First-principles data

| formula | space group | method | result |
|---|---|---|---|
| CuNi4W | F-43m | MACE-MPA-0 (machine-learned potential) | conventional cell volume 281.6 Å³; number of atoms in the cell 24 |
| foordite tin niobate | - | r2SCAN+D3 | unit cell volume 463.3 Å³; number of formula units Z 4; volume per atom 12.87 Å³ |